DFT results

With r²SCAN, we obtain for Ga9Ag3Sr (space group #12) an energy above hull (E_hull) of 114 meV per atom, a cohesive energy Ec of 2.84 eV per atom, a density of states at the Fermi level of 0.31 per eV per atom, a γ_bare of 9.6 mJ/(mol K²) and a ρ_calc of 7.03 g/cc.
With r²SCAN, we obtain for Ir2RhNpB2 (space group #65) an energy above hull (E_hull) of 0.0 meV per atom, a cohesive energy Ec of 6.75 eV per atom, a density of states at the Fermi level of 0.41 per eV per atom, a γ_bare of 5.82 mJ/(mol K²), a ρ_calc of 15.36 g/cc and a heat of formation with spin-orbit effects included of -0.655 eV per atom.